Computed values

Within Ziman's formula (on r2SCAN's electron-phonon coupling, with PBEsol's spin-orbit correction), Hf1 Lu1 N2 (R-3m) is found to have a temperature coefficient of the phonon-limited resistivity at room temperature (r2SCAN, with any spin-orbit correction) of 0.452 % per K.
ScHfN2 (R-3m) was studied in Ziman's formula (on r2SCAN's electron-phonon coupling, with PBEsol's spin-orbit correction), where its temperature coefficient of the phonon-limited resistivity at room temperature (r2SCAN, with any spin-orbit correction) equals 0.476 % per K.